DFT results

LiZnI5 (P1) was studied in HSE06, where its calculated band-gap energy equals 2.5 eV. Within PBEsol, Mg2Ni3B (R-3m) is found to have a density of 5.704 g/cm^3, a mean nearest-neighbour (NN) spacing of 2.309 Å, a lattice parameter along the a axis of 4.824 Å, a unit-cell parameter c of 10.21 Å and a ⟨dNN⟩ (B site, 6-fold coordination) of 2.198 Å. K2Ti6O13 (C2/m) was studied in HSE06, where its mean atomic volume equals 15 Å³/atom. Within r2SCAN, NbAuAl (P-6m2) is found to have a net magnetic moment μ of 0.0 Bohr magnetons per atom.